According to r2SCAN with HSE06 band edges, the CdSe(000-1)–NbB2 interface (remark: this method failed a lab check: a barrier's change between two contacts on one III–V crystal; this method failed a lab check: a barrier's change between two nitrides or other such compounds on Si or Ge) has an n-type Schottky barrier height of 0.12 eV and a p-type Schottky barrier height of 1.29 eV. At the r2SCAN with hybrid band edges level, Si with an a-Ta0.8Si0.2O2.4 overlayer (remark: a learned potential made the glass; this method failed its lab check) shows a conduction band offset (barrier for electrons) of 0.762 eV and a valence band offset (barrier for holes) of 4.175 eV.